With PBEsol with the coupling to phonons, we obtain for Zr3GaC4 (space group Pm-3m) a γ of 10.20 mJ/(mol K²).
With PBEsol with the coupling to phonons, we obtain for HfTi2TaN4 (space group I4/mmm) a γ of 16.89 mJ/(mol K²).
With PBEsol with the coupling to phonons, we obtain for Ti3GeN2 (space group P63/mmc) a γ of 8.66 mJ/(mol K²).
With PBEsol with the coupling to phonons, we obtain for La2Fe3CoGe4 (space group C222) a γ of 14.83 mJ/(mol K²).